DFT results

DFT-r2SCAN run on CuPN2 (I-42d) finished: CV,m at 50 K = 11.2 J/(mol K), CV,m at 100 K = 26.0 J/(mol K), CV,m at 200 K = 47.6 J/(mol K), CV,m at 298 K = 63.6 J/(mol K), CV,m at 600 K = 86.4 J/(mol K), CV,m at 1000 K = 94.4 J/(mol K)
DFT-r2SCAN run on KSn4(PO4)3 (R3c) finished: CV,m at 50 K = 96 J/(mol K), CV,m at 100 K = 184 J/(mol K), CV,m at 200 K = 288 J/(mol K), CV,m at 298 K = 352 J/(mol K), CV,m at 600 K = 442 J/(mol K), CV,m at 1000 K = 476 J/(mol K)
r2SCAN+U run on RbAg2FeV2O8 (P-3) finished: CV,m at 50 K = 76 J/(mol K), CV,m at 100 K = 150 J/(mol K), CV,m at 200 K = 234 J/(mol K), CV,m at 298 K = 274 J/(mol K), CV,m at 600 K = 323 J/(mol K), CV,m at 1000 K = 339 J/(mol K)
DFT-r2SCAN run on Gd2ReO5 (P4/n) finished: CV,m at 50 K = 32.0 J/(mol K), CV,m at 100 K = 74.4 J/(mol K), CV,m at 200 K = 131.2 J/(mol K), CV,m at 298 K = 159.2 J/(mol K), CV,m at 600 K = 187.2 J/(mol K), CV,m at 1000 K = 195.2 J/(mol K)
DFT-r2SCAN run on GaNbO4 (P2/c) finished: CV,m at 50 K = 10.8 J/(mol K), CV,m at 100 K = 38.4 J/(mol K), CV,m at 200 K = 85.2 J/(mol K), CV,m at 298 K = 111.0 J/(mol K), CV,m at 600 K = 137.4 J/(mol K), CV,m at 1000 K = 145.2 J/(mol K)
r2SCAN+rVV10 run on CuC₄N₂H₄Cl₂ (C2/m) finished: CV,m at 50 K = 36 J/(mol K), CV,m at 100 K = 79 J/(mol K), CV,m at 200 K = 124 J/(mol K), CV,m at 298 K = 155 J/(mol K), CV,m at 600 K = 224 J/(mol K), CV,m at 1000 K = 268 J/(mol K)
r2SCAN+rVV10 run on IrInF₆ (C2/m) finished: CV,m at 50 K = 39.2 J/(mol K), CV,m at 100 K = 83.2 J/(mol K), CV,m at 200 K = 137.6 J/(mol K), CV,m at 298 K = 164.0 J/(mol K), CV,m at 600 K = 188.8 J/(mol K), CV,m at 1000 K = 195.2 J/(mol K)
r2SCAN+U run on Mn₂Na₄O₅ (Fddd) finished: CV,m at 50 K = 21 J/(mol K), CV,m at 100 K = 87 J/(mol K), CV,m at 200 K = 180 J/(mol K), CV,m at 298 K = 222 J/(mol K), CV,m at 600 K = 260 J/(mol K), CV,m at 1000 K = 268 J/(mol K)
DFT-r2SCAN run on Ba4Ir3O10 (Cmce) finished: CV,m at 50 K = 95 J/(mol K), CV,m at 100 K = 189 J/(mol K), CV,m at 200 K = 296 J/(mol K), CV,m at 298 K = 350 J/(mol K), CV,m at 600 K = 401 J/(mol K), CV,m at 1000 K = 415 J/(mol K)
r2SCAN+U run on Ti₃O₅ (trititanium pentoxide) (C2/m) finished: CV,m at 50 K = 11.2 J/(mol K), CV,m at 100 K = 48.0 J/(mol K), CV,m at 200 K = 114.4 J/(mol K), CV,m at 298 K = 149.6 J/(mol K), CV,m at 600 K = 184.0 J/(mol K), CV,m at 1000 K = 193.6 J/(mol K); vs lab value: heat capacity 150.8 J/(mol K) (298.15 K)
r2SCAN+rVV10 run on MgKSb (P4/nmm) finished: CV,m at 50 K = 29.4 J/(mol K), CV,m at 100 K = 53.7 J/(mol K), CV,m at 200 K = 68.1 J/(mol K), CV,m at 298 K = 71.7 J/(mol K), CV,m at 600 K = 74.1 J/(mol K), CV,m at 1000 K = 74.4 J/(mol K)
DFT-r2SCAN run on InPt₂Ho (P6₃/mmc) finished: CV,m at 50 K = 52.0 J/(mol K), CV,m at 100 K = 82.0 J/(mol K), CV,m at 200 K = 94.8 J/(mol K), CV,m at 298 K = 97.2 J/(mol K), CV,m at 600 K = 99.2 J/(mol K), CV,m at 1000 K = 99.6 J/(mol K)
r2SCAN+rVV10 run on NpI₃ (neptunium triiodide) (Cmcm) finished: CV,m at 50 K = 63.6 J/(mol K), CV,m at 100 K = 88.0 J/(mol K), CV,m at 200 K = 96.4 J/(mol K), CV,m at 298 K = 98.4 J/(mol K), CV,m at 600 K = 99.6 J/(mol K), CV,m at 1000 K = 99.6 J/(mol K)
r2SCAN+rVV10 run on ZrSeS (P3m1) finished: CV,m at 50 K = 19.2 J/(mol K), CV,m at 100 K = 43.5 J/(mol K), CV,m at 200 K = 63.6 J/(mol K), CV,m at 298 K = 69.3 J/(mol K), CV,m at 600 K = 73.5 J/(mol K), CV,m at 1000 K = 74.4 J/(mol K)
r2SCAN+rVV10 run on CdZnSe2 (P3m1) finished: CV,m at 50 K = 39.2 J/(mol K), CV,m at 100 K = 70.8 J/(mol K), CV,m at 200 K = 90.8 J/(mol K), CV,m at 298 K = 95.6 J/(mol K), CV,m at 600 K = 98.8 J/(mol K), CV,m at 1000 K = 99.2 J/(mol K)
r2SCAN+rVV10 run on H9Si3N (P-1) finished: CV,m at 50 K = 35 J/(mol K), CV,m at 100 K = 66 J/(mol K), CV,m at 200 K = 104 J/(mol K), CV,m at 298 K = 140 J/(mol K), CV,m at 600 K = 216 J/(mol K), CV,m at 1000 K = 265 J/(mol K)
r2SCAN+rVV10 run on GaInAs₂ (I4̄2d) finished: CV,m at 50 K = 32.0 J/(mol K), CV,m at 100 K = 63.2 J/(mol K), CV,m at 200 K = 87.2 J/(mol K), CV,m at 298 K = 93.6 J/(mol K), CV,m at 600 K = 98.4 J/(mol K), CV,m at 1000 K = 99.2 J/(mol K)
DFT-r2SCAN run on full-Heusler SnTiCo₂ finished: CV,m at 50 K = 17.2 J/(mol K), CV,m at 100 K = 54.4 J/(mol K), CV,m at 200 K = 84.4 J/(mol K), CV,m at 298 K = 92.4 J/(mol K), CV,m at 600 K = 98.0 J/(mol K), CV,m at 1000 K = 99.2 J/(mol K)
r2SCAN+rVV10 run on Al₂Se₃ (aluminum selenide) (P3m1) finished: CV,m at 50 K = 31.5 J/(mol K), CV,m at 100 K = 68.5 J/(mol K), CV,m at 200 K = 102.0 J/(mol K), CV,m at 298 K = 113.0 J/(mol K), CV,m at 600 K = 121.5 J/(mol K), CV,m at 1000 K = 123.5 J/(mol K); vs lab value: Al2Se3 (phase not stated): heat capacity 28.195 cal/(mol K) (298 K)
DFT-r2SCAN run on HfH₂S (R3m) finished: CV,m at 50 K = 9.6 J/(mol K), CV,m at 100 K = 24.8 J/(mol K), CV,m at 200 K = 42.4 J/(mol K), CV,m at 298 K = 53.6 J/(mol K), CV,m at 600 K = 77.2 J/(mol K), CV,m at 1000 K = 89.6 J/(mol K)
r2SCAN+rVV10 run on PdB₂S₄O₁₆ (P1̄) finished: CV,m at 50 K = 60 J/(mol K), CV,m at 100 K = 129 J/(mol K), CV,m at 200 K = 242 J/(mol K), CV,m at 298 K = 329 J/(mol K), CV,m at 600 K = 472 J/(mol K), CV,m at 1000 K = 529 J/(mol K)
DFT-r2SCAN run on Sn₂CaSrO₆ (Pmn2₁) finished: CV,m at 50 K = 29 J/(mol K), CV,m at 100 K = 87 J/(mol K), CV,m at 200 K = 163 J/(mol K), CV,m at 298 K = 199 J/(mol K), CV,m at 600 K = 234 J/(mol K), CV,m at 1000 K = 244 J/(mol K)
DFT-r2SCAN run on G-phase Ni₁₆Hf₆Si₇ finished: CV,m at 50 K = 119 J/(mol K), CV,m at 100 K = 357 J/(mol K), CV,m at 200 K = 577 J/(mol K), CV,m at 298 K = 650 J/(mol K), CV,m at 600 K = 705 J/(mol K), CV,m at 1000 K = 716 J/(mol K)
r2SCAN+U run on RbFe₃Se₂O₁₄H₆ (R3̄m) finished: CV,m at 50 K = 68 J/(mol K), CV,m at 100 K = 174 J/(mol K), CV,m at 200 K = 325 J/(mol K), CV,m at 298 K = 416 J/(mol K), CV,m at 600 K = 533 J/(mol K), CV,m at 1000 K = 580 J/(mol K)
DFT-r2SCAN run on BaAl2O4 (Ama2) finished: CV,m at 50 K = 27.3 J/(mol K), CV,m at 100 K = 56.0 J/(mol K), CV,m at 200 K = 97.3 J/(mol K), CV,m at 298 K = 123.2 J/(mol K), CV,m at 600 K = 156.8 J/(mol K), CV,m at 1000 K = 167.3 J/(mol K)
DFT-r2SCAN run on Mg₂B₂₄C (P4̄n2) finished: CV,m at 50 K = 8 J/(mol K), CV,m at 100 K = 38 J/(mol K), CV,m at 200 K = 165 J/(mol K), CV,m at 298 K = 305 J/(mol K), CV,m at 600 K = 532 J/(mol K), CV,m at 1000 K = 616 J/(mol K)
DFT-r2SCAN run on TiPdMnSe₄ (Cm) finished: CV,m at 50 K = 63.0 J/(mol K), CV,m at 100 K = 123.2 J/(mol K), CV,m at 200 K = 158.2 J/(mol K), CV,m at 298 K = 166.6 J/(mol K), CV,m at 600 K = 172.9 J/(mol K), CV,m at 1000 K = 173.6 J/(mol K)
r2SCAN+U run on CrIn₂F₆ (P1̄) finished: CV,m at 50 K = 46.8 J/(mol K), CV,m at 100 K = 107.1 J/(mol K), CV,m at 200 K = 172.8 J/(mol K), CV,m at 298 K = 197.1 J/(mol K), CV,m at 600 K = 216.9 J/(mol K), CV,m at 1000 K = 221.4 J/(mol K)
DFT-r2SCAN run on VZn₂N₃ (Cmc2₁) finished: CV,m at 50 K = 16.8 J/(mol K), CV,m at 100 K = 46.2 J/(mol K), CV,m at 200 K = 86.4 J/(mol K), CV,m at 298 K = 109.8 J/(mol K), CV,m at 600 K = 136.8 J/(mol K), CV,m at 1000 K = 144.6 J/(mol K)
r2SCAN+U run on BaMo₃B₄O₁₂ (C2) finished: CV,m at 50 K = 46 J/(mol K), CV,m at 100 K = 130 J/(mol K), CV,m at 200 K = 246 J/(mol K), CV,m at 298 K = 318 J/(mol K), CV,m at 600 K = 424 J/(mol K), CV,m at 1000 K = 468 J/(mol K)
DFT-r2SCAN run on PtGaCrO6 (P42nm) finished: CV,m at 50 K = 13.5 J/(mol K), CV,m at 100 K = 51.3 J/(mol K), CV,m at 200 K = 118.8 J/(mol K), CV,m at 298 K = 160.2 J/(mol K), CV,m at 600 K = 204.3 J/(mol K), CV,m at 1000 K = 216.9 J/(mol K)
DFT-r2SCAN run on CuAg₂AsS₄ (I4̄) finished: CV,m at 50 K = 70.4 J/(mol K), CV,m at 100 K = 120.8 J/(mol K), CV,m at 200 K = 168.8 J/(mol K), CV,m at 298 K = 184.0 J/(mol K), CV,m at 600 K = 195.2 J/(mol K), CV,m at 1000 K = 198.4 J/(mol K)